## jamesonite (Pb4FeSb6S14)
r2SCAN meta-GGA results
unit cell volume: 1251 Å³
number of formula units Z: 2

## Ta2RuOs in #139
DFT (PBE) results
unit cell volume: 129.0 Å³
number of formula units Z: 2

## Zr3PdPt2Al3 in #189
r2SCAN meta-GGA results
unit cell volume (9 atoms): 159.5 Å³

## AlSb in P42/mnm
r2SCAN meta-GGA results
unit cell volume: 247.8 Å³
number of formula units Z: 4

## Al7P3As4 in #5
GFN1-xTB (tight binding) results
unit cell volume (Z = 2): 601.0 Å³
volume per atom: 21.46 Å³

## VZrPtS6 in P3m1
rev-vdW-DF2 results
unit cell volume (9 atoms): 174.2 Å³

## Sc2AsTe in R-3m
r²SCAN+rVV10 results
unit cell volume (hexagonal axes): 272.0 Å³
number of formula units Z: 3

## BiSeI in #62
BEEF-vdW results
unit cell volume (12 atoms): 455.4 Å³
volume per atom: 37.95 Å³